DFT results

At the GGA-PBEsol level, the point defect As_S (q = 0) (site 4 of 4) in seligmannite CuPbAsS3 (24-atom cell) (remark: doubtful: the moment doesn't fit the electron count, so bands are partly filled on this k-mesh) shows a cell spin magnetic moment of 0.550 Bohr magnetons and a max. atomic spin moment m_s of 0.085 Bohr magnetons.
At the r²SCAN level, HfPdSi in Pnma shows a CIE 1976 lightness of 78, a CIELAB a* of 3, a b* of 6 and a chroma C* of 7.
At the HSE level, BaLaAgO3 in P21/m shows a theoretical band gap of 4.08 eV.
At the r²SCAN level, the point defect V_Hf (q = 0) in HfNb2Si2 in P4/mbm (Hf-rich) shows an energy of formation of 3.42 eV.
According to HSE, LiSrAs in Pnma has a theoretical band gap of 1.72 eV.
According to r²SCAN, LiBaGdS3 in C2/m has a theoretical direct gap E_g^dir of 2.25 eV.
At the r2SCAN+U level, KTi3F9 in C2 shows a spontaneous magnetization of 0.23 T and a spin polarisation at the Fermi level of 100 %.
At the r²SCAN level, LuNiSn in Pnma shows an average net Bader charge per Lu atom of 1.59 e, an average net Bader charge per Ni atom of -0.90 e and an average net Bader charge per Sn atom of -0.69 e.
According to r2SCAN+U, Sr4CrRuO8 in Cmmm (remark: without LO-TO splitting) has a top zone-centre optical mode of 788 cm-1.
According to r²SCAN, LaIrZn2Al in Imm2 has an elastic stiffness C44 of 38.5 GPa, an elastic stiffness C55 of 41.5 GPa and an elastic stiffness C66 of 11.2 GPa.
According to HSE, CaAuZn2Si in I4mm (remark: without LO-TO splitting) has a top zone-centre optical mode of 334 cm-1.
According to r²SCAN, InHfF6 in Fm-3m has a max. atomic-sphere spin moment m_s of 0.24 Bohr magnetons.